Formula, Space group, Functional, Remark, Result, experimental value
(NO2)SbF6, Cmmm, rev-vdW-DF2, -, volume 14 Å³/atom, -
spinel ZnSc2O4, -, r²SCAN0, -, computed least direct gap 6.10 eV; density 4.43 g/cm³; energy above competing phases 38 meV/atom, -
RhPtZn4, C2/m, r2SCAN, -, states at the Fermi level 0.28 per eV per atom, -
Ni2Mn3V(PO4)6, P1, r²SCAN+U, -, electron mass (at 3° from c) 0.87 m_e; electron mass (at 4° from a) 0.88 m_e, -
La3ZnGaSe7, P63, r²SCAN+rVV10, -, energy above hull 0.0 meV/atom; cohesive energy 4.79 eV/atom; density 5.90 g/cm³, -
AmFe2, Fd-3m, r2SCAN, -, net magnetic moment 0.7 μB/atom, "saturation moment per atom = 1.04 μB (cubic Laves phase (MgCu2 type), magnetization)"
a-Hf0.82La0.18O1.91, -, r²SCAN+rVV10, a learned potential made the glass; this method failed its lab check; its conductivities tend to be low, Allen-Feldman thermal conductivity (600 K) 0.929 W/(m K), -
PrIr2Ge2, P4/nmm, r2SCAN, -, resistivity times mean free path along worst axis 42.2 ×10⁻¹⁶ Ω m², -